DFT results

DFT-r2SCAN gives Mg2GaTaN4 in Pmn2_1, No. 31 (T/K = 600) a median free path (heat carriers) of 110 nm, a median speed (heat carriers) of 3.3 km/s and a median lifetime (heat carriers) of 31 ps.

DFT-r2SCAN gives the TlBa2NbO6 (100) surface in I4/m, No. 87 a surface energy of 1.0 J/m2.

r2SCAN+U gives Li3Mn2(CO3)3F in Cc, No. 9 a shear modulus of 26 GPa and a Young's modulus of 70 GPa.

HSE06 with spin–orbit coupling predicts that free holes in La2(CN2)NCl in Cmmm, No. 65 has a Seebeck coefficient at 900 K (doping 1e+18 per cm³) of 688 μV/K, a Seebeck coefficient at 900 K (doping 1e+19 per cm³) of 490 μV/K, a Seebeck coefficient at 900 K (doping 1e+20 per cm³) of 293 μV/K and a Seebeck coefficient at 900 K (doping 1e+21 per cm³) of 98 μV/K.

DFT-r2SCAN predicts that CaPd2Si in Pnma has a colour CIELAB (L*) of 77, a colour CIELAB (a*) of -5, a colour CIELAB (b*) of 5 and a colour CIELAB (C*) of 7.

DFT-HSE06 gives Si(CN2)2 in Pn-3m a volume of 21 Å³/atom.

DFT-r2SCAN predicts that MgCu4Sn in F-43m has a volume of 14 Å³/atom.

r2SCAN+rVV10 predicts that PtV2S6 in C2/m has an electrons per atom (filled shells, Pt 5d) of 8.2, a band centre from the Fermi level (filled shells, Pt 5d) of -4.14 eV, an electrons per atom (filled shells, V 3d) of 3.7, a band centre from the Fermi level (filled shells, V 3d) of -2.57 eV, an electrons per atom (filled shells, S 3p) of 4.4 and a band centre from the Fermi level (filled shells, S 3p) of -3.26 eV.